Computed values

Q: What does r2SCAN with HSE06 band edges give for a N self-interstitial (N$_\text{i}$) in GaAl$_2$N$_3$ (gallium aluminum nitride) (No. 8) (in the growth environment that most promotes this defect) (remark: further charges may be stable)?
A: The formation energy at the VBM for charge state +3 is 2.63 eV, the formation energy at the VBM for charge state +2 is 3.03 eV, the formation energy at the VBM for charge state +1 is 3.58 eV, the formation energy at the VBM for charge state 0 is 5.58 eV, the formation energy at the VBM for charge state -1 is 8.65 eV and the formation energy at the VBM for charge state -3 is 18.83 eV.

Q: What does r²SCAN give for Ba$_3$Cu$_2$O$_5$ (barium copper oxide) (No. 71)?
A: The b-axis hole effective mass is 0.33 m_0, the c-axis hole effective mass is 16 m_0 and the hole effective mass along a is 26 m_0.

Task: estimate the r²SCAN result for a Na–S defect pair (Na$_\text{i}$–S$_\text{O}$) in α-quartz silicon(IV) oxide (remark: S_O–Na_i(+3) may not be converged; the host may rearrange around S_O–Na_i(+3)).
Answer: trap level E$_t$ − E$_v$ (+3/0) 1.35 eV

Q: What does r²SCAN give for the Ba-Pt-Ga compound Ba$_2$Pt$_5$Ga$_4$ (No. 69)?
A: The 400–700 nm absorption cross section per volume of a sphere in water in the small-particle limit is 26 μm²/μm³ and the 700–1350 nm absorption cross section per volume of a sphere in water in the small-particle limit is 4.8 μm²/μm³.

Task: estimate the r²SCAN result for Ac$_2$AsH$_2$Cl (No. 164).
Answer: energy separation between the two highest valence bands 0.12 eV

Q: What does r²SCAN give for the Ni-Ir compound Ni$_2$Ir (No. 63)?
A: The net magnetic moment μ is 0.85 μB per atom.

Task: estimate the r2SCAN with hybrid band edges result for InGaP$_2$ covered by Sr$_{0.8}$Hf$_{0.2}$O$_{1.2}$ (remark: a learned potential made the glass; this method failed its lab check).
Answer: conduction band offset (insulator relative to the semiconductor) 1.341 eV and valence band offset (semiconductor relative to the insulator) 1.735 eV

Q: What does r2SCAN+rVV10 give for C$_4$H$_4$O$_6$Pb (No. 19)?
A: The nearest-neighbour bond length d(H–O) is 1.00 angstrom, the nearest-neighbour bond length d(H–C) is 1.10 angstrom, the nearest-neighbour bond length d(C–O) is 1.25 angstrom and the nearest-neighbour bond length d(Pb–O) is 2.51 angstrom.